Simulation summary

Sr3BVO7 [P63mc] by PBE+U → total spin moment 0.00 μB/formula unit
Mn2Co4GaGe [R-3m] by PBEsol → total magnetic moment 9.02 μB per formula unit
TaBe3 [R-3m] by r²SCAN → total spin moment 0.00 μB/formula unit
CuAu3Ga2Al2Te8 [P2/m] by r²SCAN → net magnetic moment 0.00 μB/formula unit
Ti4TaCrSi4 [P3m1] by PBEsol (remark: another spin order may be lower) → net magnetic moment 1.09 μB/formula unit
KMg2GaF6 [R3m] by r²SCAN → total spin moment per formula unit 0.00 μB
VSn2NbSe8 [P2/m] by LDA (remark: another spin order may be lower) → net moment 1.56 μB/formula unit
Ti2ReCu2H2 [I4mm] by r²SCAN → net moment per formula unit 0.00 μB
GaRh2V3O12 [P-1] by r²SCAN+U → total spin moment per formula unit 0.00 μB
YBiTeSe2 [R3m] by r²SCAN+rVV10 → net moment per formula unit 0.00 μB
Cs8Sn7TeI8O48 [P3] by r²SCAN → total magnetic moment 0.00 μB per formula unit
CoPtCu6 [P-6m2] by PBEsol (remark: another spin order may be lower) → magnetic moment 1.46 μB/formula unit
Pd2Pt [Immm] by PBEsol → M_tot per f.u. 0.00 μB
CsScMnCl6 [P312] by HSE06 → net moment 5.00 μB/formula unit
CeCu4Ga4Al4 [I4/mmm] by r²SCAN (remark: the magnetic order is undecided) → total spin moment 0.00 μB per formula unit
Ba5Pt2Ge [I4/mcm] by r²SCAN → total spin moment 0.45 μB per formula unit
NdPt [Cmcm] by PBEsol (remark: other calculations of this phase find no net moment) → magnetic moment 3.49 μB per formula unit
Al2RuO6 [P-31m] by r²SCAN → net moment 2.00 μB/formula unit
Cu2Mn3V(PO4)6 [P1] by r²SCAN+U → magnetic moment per formula unit 0.00 μB
DyNiSb [F-43m] by PBE (remark: 4f moments left out) → M_tot 0.00 μB per formula unit
Li2ThIn [Fm-3m] by r²SCAN → total spin moment per formula unit 0.00 μB
VNbO4 [I-4m2] by PBE (remark: another spin order may be lower) → total spin moment 1.85 μB/formula unit
MnCl3F4 [P-1] by r²SCAN+rVV10 → M_tot 0.00 μB per formula unit
AlPO4 [I23] by r²SCAN → magnetic moment per formula unit 0.00 μB